DFT results

## SrZrGe2Si2 (Imm2)
PET-OMAD-S (machine-learned potential) results
unit-cell volume (12 atoms): 247.1 Å³

## Cs6OCl4 (R-3c)
MACE-MPA-0 (machine-learned potential) results
unit-cell volume (hexagonal axes, Z = 6): 2692 Å³

## ZnTiN2 (Pmc21)
r²SCAN+rVV10 results
unit-cell volume (Z = 2): 94.80 Å³

## VMn2C2 (Cmcm)
r2SCAN results
unit-cell volume: 193.4 Å³
number of atoms in the cell: 20

## PdAuAg2Ga6 (P2)
MACE-MPA-0 (machine-learned potential) results
unit-cell volume: 185.3 Å³
number of formula units Z: 1

## Pd4BiAs3 (Imm2)
r2SCAN results
unit-cell volume: 295.5 Å³
number of formula units Z: 2

## SrCaGaTaO6 (I-4)
MACE-MPA-0 (machine-learned potential) results
unit-cell volume: 247.0 Å³
number of formula units Z: 2

## Sc2SnO (P63/mmc)
MACE-MPA-0 (machine-learned potential) results
unit-cell volume: 137.2 Å³
number of atoms in the cell: 8

## BiGaTiS5 (P4mm)
r²SCAN+rVV10 results
unit-cell volume: 201.0 Å³
number of atoms in the cell: 8

## Au3In (I4/mmm)
optB86b-vdW results
unit-cell volume (Z = 2): 147.4 Å³
volume per atom: 18.43 Å³

## Zn2HgS3 (P1)
PBEsol results
unit-cell volume: 228.0 Å³
number of atoms in the cell: 12

## Hf2VIrO8 (Cmm2)
PBEsol results
unit-cell volume: 269.8 Å³
number of formula units Z: 2

## zincblende GaN
GFN1-xTB (tight binding) results
unit-cell volume: 103.3 Å³
number of formula units Z: 4

## KNa5O3 (Imm2)
HSE06 results
unit-cell volume: 277.7 Å³
number of formula units Z: 2

## CoNi3 (Pmma)
r2SCAN results
unit-cell volume (Z = 2): 84.56 Å³

## defect chalcopyrite MnGa2Se4
r²SCAN+rVV10 results
unit-cell volume: 344.8 Å³
number of atoms in the cell: 14

## Cu3ScS4 (Cmmm)
vdW-DF-C09 results
unit-cell volume: 246.1 Å³
number of atoms in the cell: 16

## VMo3 (Fm-3m)
r2SCAN results
unit-cell volume: 239.8 Å³
number of formula units Z: 4
volume per atom: 14.99 Å³

## Rh2InSn (P4/mmm)
LDA results
unit-cell volume: 64.51 Å³
number of atoms in the cell: 4
volume per atom: 16.13 Å³

## GaO (P41212)
MACE-MPA-0+D3(BJ) (machine-learned potential) results
unit-cell volume: 256.5 Å³
number of formula units Z: 8
volume per atom: 16.03 Å³

## ScZr2In3 (Cmmm)
r2SCAN results
unit-cell volume: 529.4 Å³
number of atoms in the cell: 24

## La4Y4Bi3Sb (I4mm)
r²SCAN+D3(BJ)+SOC results
unit-cell volume: 763.2 Å³
number of atoms in the cell: 24

## Li6CuSi2 (R-3m)
r2SCAN results
unit-cell volume (hexagonal axes, Z = 3): 433.1 Å³
volume per atom: 16.04 Å³

## CuH (P63mc)
PBE+D3(BJ) results
unit-cell volume (4 atoms): 30.95 Å³